First-principles data

With PBEsol with spin–orbit coupling, we obtain for GaIrTa (space group P-62m) a superconducting gap Δ of 0.11 meV, a spread in the pairing gap Δ of 85 %, a superconducting London penetration depth of 75 nm, a SC coherence length (ξ) of 510 nm, an electronic specific heat coefficient γ including electron-phonon enhancement of 3.9 mJ/(K² mol of formula units) and a spin-summed density of states at the Fermi energy of 0.38 per eV per atom.

Calculations on Al16Pd7Ti6 (space group Fm-3m) with r2SCAN yield a superconducting gap Δ of 0.42 meV, a spread in the pairing gap Δ of 67 %, a superconducting London penetration depth of 95 nm, a SC coherence length (ξ) of 120 nm, an electronic specific heat coefficient γ including electron-phonon enhancement of 33 mJ/(K² mol of formula units) and a spin-summed density of states at the Fermi energy of 0.29 per eV per atom.

Calculations on Sc5Ge4 (space group Pnma) with PBEsol yield a superconducting gap Δ of 0.041 meV, a superconducting London penetration depth of 130 nm, a SC coherence length (ξ) of 740 nm, an electronic specific heat coefficient γ including electron-phonon enhancement of 16 mJ/(K² mol of formula units), a spin-summed density of states at the Fermi energy of 0.54 per eV per atom and a plasma energy ħω_p of 1.7 eV.

With r2SCAN, we obtain for TaTi3C4 (space group Pm-3m) a superconducting gap Δ of 0.068 meV, a superconducting London penetration depth of 44 nm, a SC coherence length (ξ) of 1600 nm, an electronic specific heat coefficient γ including electron-phonon enhancement of 5.6 mJ/(K² mol of formula units), a spin-summed density of states at the Fermi energy of 0.21 per eV per atom and a plasma energy ħω_p of 5.3 eV.

With r2SCAN, we obtain for PtScGe (space group Pnma) a superconducting gap Δ of 0.090 meV, a superconducting London penetration depth of 60 nm, a SC coherence length (ξ) of 870 nm, an electronic specific heat coefficient γ including electron-phonon enhancement of 3.7 mJ/(K² mol of formula units), a spin-summed density of states at the Fermi energy of 0.36 per eV per atom and a plasma energy ħω_p of 4.0 eV.

Calculations on CsCl-type AgLi (space group Pm-3m) with r2SCAN yield a superconducting gap Δ of 0.023 meV, a superconducting London penetration depth of 30 nm, a SC coherence length (ξ) of 7400 nm, an electronic specific heat coefficient γ including electron-phonon enhancement of 1.8 mJ/(K² mol of formula units), a spin-summed density of states at the Fermi energy of 0.27 per eV per atom and a plasma energy ħω_p of 7.7 eV.

Calculations on CuZr4P (space group P4/mcc) with r2SCAN yield a superconducting gap Δ of 0.10 meV, a superconducting London penetration depth of 78 nm, a SC coherence length (ξ) of 430 nm, an electronic specific heat coefficient γ including electron-phonon enhancement of 14 mJ/(K² mol of formula units), a spin-summed density of states at the Fermi energy of 0.68 per eV per atom and a plasma energy ħω_p of 3.1 eV.

Calculations on ScGa2 (space group Imma) with r2SCAN yield a superconducting gap Δ of 0.065 meV, a superconducting London penetration depth of 54 nm, a SC coherence length (ξ) of 1100 nm, an electronic specific heat coefficient γ including electron-phonon enhancement of 5.4 mJ/(K² mol of formula units), a spin-summed density of states at the Fermi energy of 0.54 per eV per atom and a plasma energy ħω_p of 4.4 eV.

Calculations on AlZn5Sc2 (space group Amm2) with r2SCAN yield a superconducting gap Δ of 0.040 meV, a superconducting London penetration depth of 51 nm, a SC coherence length (ξ) of 2100 nm, an electronic specific heat coefficient γ including electron-phonon enhancement of 11 mJ/(K² mol of formula units), a spin-summed density of states at the Fermi energy of 0.43 per eV per atom and a plasma energy ħω_p of 4.6 eV.

With PBEsol with spin–orbit coupling, we obtain for TaHfN (space group P4/nmm) a superconducting gap Δ of 0.22 meV, a spread in the pairing gap Δ of 140 %, a superconducting London penetration depth of 49 nm, a SC coherence length (ξ) of 330 nm, an electronic specific heat coefficient γ including electron-phonon enhancement of 5.1 mJ/(K² mol of formula units) and a spin-summed density of states at the Fermi energy of 0.47 per eV per atom.

Calculations on Zr5Sb3As (space group P63/mcm) with r2SCAN yield a superconducting gap Δ of 0.80 meV, a spread in the pairing gap Δ of 47 %, a superconducting London penetration depth of 80 nm, a SC coherence length (ξ) of 52 nm, an electronic specific heat coefficient γ including electron-phonon enhancement of 26 mJ/(K² mol of formula units) and a spin-summed density of states at the Fermi energy of 0.71 per eV per atom.

Calculations on LuIr2 (space group Fd-3m) with PBEsol with spin–orbit coupling yield a superconducting gap Δ of 0.21 meV, a spread in the pairing gap Δ of 48 %, a superconducting London penetration depth of 110 nm, a SC coherence length (ξ) of 130 nm, an electronic specific heat coefficient γ including electron-phonon enhancement of 9.2 mJ/(K² mol of formula units) and a spin-summed density of states at the Fermi energy of 0.84 per eV per atom.

With PBEsol with spin–orbit coupling, we obtain for Zr6RuSb2 (space group P-62m) a superconducting gap Δ of 0.93 meV, a spread in the pairing gap Δ of 44 %, a superconducting London penetration depth of 88 nm, a SC coherence length (ξ) of 31 nm, an electronic specific heat coefficient γ including electron-phonon enhancement of 45 mJ/(K² mol of formula units) and a spin-summed density of states at the Fermi energy of 1.17 per eV per atom.

With r2SCAN, we obtain for Ta8W (space group I4/mmm) a superconducting gap Δ of 0.89 meV, a spread in the pairing gap Δ of 32 %, a superconducting London penetration depth of 39 nm, a SC coherence length (ξ) of 71 nm, an electronic specific heat coefficient γ including electron-phonon enhancement of 41 mJ/(K² mol of formula units) and a spin-summed density of states at the Fermi energy of 1.07 per eV per atom.